r2SCAN gives Mo$_{4}$O$_{15}$Y$_{2}$ [P2$_{1}$/c] a cell volume V of 669.1 Å³ and a number of formula units Z of 2.

PET-MAD-S 1.6 (machine-learned potential) gives GeSi [P$\bar{6}$m2] a cell volume V of 171.2 Å³ and a number of formula units Z of 4.

PBEsol predicts that RbInS2 [I-42d] has a cell volume V (Z = 4) of 474.3 Å³ and a volume per atom of 29.65 Å³.

HSE06 predicts that ordered Sr$_{0.5}$Ca$_{0.5}$LaAgSe$_{3}$ [Pm] has a cell volume V (12 atoms) of 326.8 Å³.

PET-OMat-S (machine-learned potential) gives GeHfO$_{4}$ [Pmmm] a cell volume V of 136.9 Å³ and a number of formula units Z of 2.

HSE03 gives Ge$_{3}$Pd$_{3}$Ti$_{2}$V [Amm2] (remark: not the ground state; doubtful) a cell volume V (Z = 2) of 272.7 Å³.

HSE06 gives CuHfIr$_{2}$ [P4/mmm] a cell volume V (4 atoms) of 59.38 Å³.

PBE predicts that cubic Laves phase EuIr$_{2}$ has a cell volume V of 448.3 Å³, a number of atoms in the cell of 24 and a volume per atom of 18.68 Å³.

PBEsol predicts that BaSrHgGe [P42/mmc] has a cell volume V (8 atoms) of 246.4 Å³ and a volume per atom of 30.80 Å³.

r2SCAN predicts that BaCuPb$_{2}$ [Cmcm] has a cell volume V of 473.8 Å³ and a number of formula units Z of 4.

r2SCAN predicts that Au$_{2}$CsRb [R$\bar{3}$m] has a cell volume V (hexagonal axes) of 539.5 Å³, a number of formula units Z of 3 and a volume per atom of 44.96 Å³.

vdW-DF3-opt2 predicts that lacunar spinel GaNb$_{4}$S$_{8}$ has a cell volume V (Z = 4) of 994.2 Å³ and a volume per atom of 19.12 Å³.

r2SCAN gives CaCuScSe$_{3}$ [P2$_{1}$/m] a cell volume V (Z = 2) of 266.1 Å³ and a volume per atom of 22.17 Å³.

LDA predicts that Al$_{2}$SrZn$_{3}$ [Cmmm] has a cell volume V (12 atoms) of 215.0 Å³ and a volume per atom of 17.92 Å³.

PBE gives B2 AlRh [Pm$\bar{3}$m] a cell volume V (2 atoms) of 27.02 Å³ and a volume per atom of 13.51 Å³.

PBEsol predicts that BaCu [P6$_{3}$/mmc] has a cell volume V (8 atoms) of 268.2 Å³.